Calculated properties

Crystal & Symmetry & Case & Functional & Remark & Result \\
\hline
Mn5SiP2 & Immm & - & r2SCAN meta-GGA & - & states at the Fermi level per eV per atom of its element (Mn 3d) 0.62; states at the Fermi level per eV per atom of its element (Si 3p) 0.26; states at the Fermi level per eV per atom of its element (P 3p) 0.16 \\
MoAl31Sb8As24 & Cm & - & HSEsol & - & calculated band gap 0.5 eV \\
ZnZr$_6$N$_4$ & Cmcm & - & r2SCAN meta-GGA & - & energy of formation -1.5 eV/atom \\
Ba$_2$Sb$_2$O$_7$ & C2/m & - & DFT (PBEsol) & - & volume 20 Å³/atom \\
Ba$_3$ThSe$_7$ & Imm2 & absolute temperature 600 K & r2SCAN+rVV10 & - & lattice thermal conductivity (a) 0.92 W/(m K); lattice thermal conductivity (b) 0.80 W/(m K); lattice thermal conductivity (c) 0.71 W/(m K) \\
FeNiGaAl & F-43m & - & r2SCAN meta-GGA & - & energy of formation -0.3 eV/atom \\
Co$_3$Rh$_5$ & P4/mmm & cell parameters taken from Co$_3$Pd$_5$ & DFT-LDA & - & net moment 0.7 μB/atom \\
Rh$_2$O$_3$(II) & - & conduction-band electrons & HSE06+SOC & - & Seebeck coefficient at 300 K (doping 1e+18 per cm³) -651 μV/K; Seebeck coefficient at 300 K (doping 1e+19 per cm³) -453 μV/K; Seebeck coefficient at 300 K (doping 1e+20 per cm³) -262 μV/K; Seebeck coefficient at 300 K (doping 1e+21 per cm³) -104 μV/K \\
monoclinic ZrO2 & P21/c & Ga on Zr's site next to N on O's site & PBE0 & - & transition level above valence band (+4/+3) 1.25 eV; transition level above valence band (+3/+2) 1.88 eV; transition level above valence band (+2/-2) 2.78 eV \\
Ba(SCN)$_2$ & C2/c & (100) surface, S-terminated, with C beneath & r2SCAN meta-GGA & - & filled surface states above valence top 0.30 eV; tensile surface stress averaged over directions 0.3 N/m \\
SrHo$_2$O$_4$ & Pnma & - & r2SCAN meta-GGA & 4f levels left out & energy above hull 0.0 meV/atom; density 7.95 g/cm³ \\
K$_2$SiO$_2$(NH$_2$)$_2$ & P2$_1$/c & - & r2SCAN meta-GGA & without LO-TO splitting & top optical phonon 3518 cm-1 \\
non-crystalline SiBON (33.3 at.% Si, 6.3 at.% B, 29 at.% O and 31.4 at.% N) & - & - & r2SCAN+rVV10 & a learned potential made the glass & electronic dielectric constant 3.13; static dielectric constant 6.01 \\
Ca6Mg5Al2Si11O36 & P1 & - & r2SCAN meta-GGA & - & elastic constant (C11) 231 GPa; elastic constant (C12) 63.7 GPa; elastic constant (C13) 66.5 GPa; elastic constant (C22) 220 GPa; elastic constant (C23) 65.0 GPa; elastic constant (C33) 282 GPa \\
SmMgGa & P-62m & - & r2SCAN+SOC & The undoped crystal's own electrons and holes change the coefficient by 10 μV/K or more up to 10²⁰ per cm³ at 300 K, up to 10²¹ at 600 K and up to 10²¹ at 900 K, and the second set's often at heavier doping and lower temperature too. Those values, of which some even have their sign reversed, hang on the overlap, and on giving electrons and holes the same relaxation time. r2SCAN can close a real gap. In the DFT code and without spin-orbit coupling, HSE06 gives these bands no gap & undoped conductivity over relaxation time (300 K) 31 ×10¹⁸ per Ω m s; undoped conductivity over relaxation time (600 K) 33 ×10¹⁸ per Ω m s; undoped conductivity over relaxation time (900 K) 38 ×10¹⁸ per Ω m s \\
Ta$_4$CoP & I422 & - & r2SCAN meta-GGA & - & calculated band gap with spin-orbit coupling 0.00 eV \\